Computed values

## SrFeIrO₆ [P312]
r²SCAN+U shifted to the HSE06 gap results
n(0): 2.64
high-frequency dielectric constant: 6.99
refractive index at 589 nm: 3.20
static electronic birefringence: 0.565
Δn(589 nm): 1.205
direct absorption edge (α = 1 μm⁻¹): 1.84 eV

## Ba₆Zn₆ZrS₁₄ [I4/mcm]
r²SCAN+rVV10 shifted to the HSE06 gap results
n(0): 2.33
high-frequency dielectric constant: 5.45
refractive index at 589 nm: 2.46
static electronic birefringence: 0.060
Δn(589 nm): 0.078
direct absorption edge (α = 1 μm⁻¹): 2.81 eV

## MgTiRhAl [F4̄3m]
r²SCAN shifted to the HSE06 gap results
n(0): 4.46
high-frequency dielectric constant: 19.9
refractive index at 589 nm: 7.68
direct absorption edge (α = 1 μm⁻¹): 1.84 eV
calculated optical absorption onset relative to E_g: 0.74 eV
direct absorption edge (α = 10 μm⁻¹): 1.89 eV

## Tl4AtCl3 [Cmmm]
r²SCAN+rVV10 shifted to the HSE06 gap results
n(0): 2.25
high-frequency dielectric constant: 5.05
refractive index at 589 nm: 2.40
static electronic birefringence: 0.011
Δn(589 nm): 0.026
direct absorption edge (α = 1 μm⁻¹): 2.69 eV

## C₂₀H₂₀N₄ [P1̄]
r²SCAN+rVV10 shifted to the HSE06 gap results
n(0): 1.76
high-frequency dielectric constant: 3.09
refractive index at 589 nm: 1.80
static electronic birefringence: 0.383
Δn(589 nm): 0.433
V_d: 24

## CsTmSnCl₆ [P312]
r²SCAN+rVV10 shifted to the HSE06 gap results
n(0): 1.75
high-frequency dielectric constant: 3.06
refractive index at 589 nm: 1.79
static electronic birefringence: 0.044
Δn(589 nm): 0.052
V_d: 23

## HfTiNi₂Sn₂ [Pm]
r²SCAN shifted to the HSE06 gap results
n(0): 4.55
high-frequency dielectric constant: 20.7
refractive index at 589 nm: 4.50
static electronic birefringence: 0.013
Δn(589 nm): 0.089
direct absorption edge (α = 1 μm⁻¹): 1.33 eV

## Li₂Tl₂PuSe₄ [C2/m]
r²SCAN+rVV10 shifted to the HSE06 gap results
n(0): 2.94
high-frequency dielectric constant: 8.62
refractive index at 589 nm: 3.00
static electronic birefringence: 0.287
Δn(589 nm): 0.419
direct absorption edge (α = 1 μm⁻¹): 1.27 eV

## K3La2BiS6 [C2/m]
r²SCAN shifted to the HSE06 gap + spin-orbit coupling results
n(0): 2.34
high-frequency dielectric constant: 5.49
refractive index at 589 nm: 2.53
static electronic birefringence: 0.170
Δn(589 nm): 0.229
V_d: 8.5

## Rb₃AlO₃ [C2/m]
r²SCAN shifted to the HSE06 gap results
n(0): 1.66
high-frequency dielectric constant: 2.75
refractive index at 589 nm: 1.68
static electronic birefringence: 0.010
Δn(589 nm): 0.011
V_d: 41

## Bi₃TeBr₇ [P3m1]
r²SCAN+rVV10 shifted to the HSE06 gap results
n(0): 2.49
high-frequency dielectric constant: 6.19
refractive index at 589 nm: 2.71
static electronic birefringence: 0.076
Δn(589 nm): 0.117
V_d: 8.1

## Ag₂TaV₂Se₆ [C2/m]
r²SCAN shifted to the HSE06 gap results
n(0): 3.83
high-frequency dielectric constant: 14.7
refractive index at 589 nm: 3.04
static electronic birefringence: 0.565
Δn(589 nm): 0.549
direct absorption edge (α = 1 μm⁻¹): 0.92 eV